Simulation summary

At the HSE06+SOC level, BaCuScS3 [Cmcm] shows a relaxation-time-normalized electrical conductivity of the undoped crystal parallel to the a axis at 900 K of 0.00015 ×10¹⁸ per Ω m s, an intrinsic b-axis conductivity per unit relaxation time (σb/τ) at T = 900 K of 5e-05 ×10¹⁸ per Ω m s and an undoped electrical conductivity over relaxation time along the c axis at 900 K of 6.8e-05 ×10¹⁸ per Ω m s.
According to r2SCAN+rVV10 with HSE06 band edges, antisite tellurium on the aluminum sublattice in InAlTe₃ [Cc] (remark: further charges may be stable) has an emission FWHM at 300 K for electron capture in charge state 0 of 0.28 eV.